Computed values

r²SCAN run on TaSiGe₂ (space group P4̄m2) finished: unit-cell volume = 93.31 Å³, number of atoms in the cell = 4
GGA-PBEsol run on Cd₂SrSb₂ (space group P3̄m1) finished: volume of the conventional unit cell (Z = 1) = 148.4 Å³
BEEF-vdW run on Th₃Y₅O₁₃ (space group R3̄) finished: unit cell volume (hexagonal axes) = 1977 Å³, number of atoms in the cell = 126
PET-OMAD-S (machine-learned potential) run on Ga₂Al₂PAs₃ (space group Pmm2) finished: cell volume = 177.3 Å³, number of atoms in the cell = 8, volume per atom = 22.16 Å³